First-principles data

crystal; symmetry; functional; r2SCAN gap with the coupling [eV]
tetragonal As5 B1 O20 Pb6; P-4; r2SCAN with spin–orbit coupling; 3.41